Simulation summary

We ran SevenNet-0 (machine-learned potential) on CuNiSn4 in P4/mmm and found that its unit cell volume (6 atoms) is 131.9 Å³.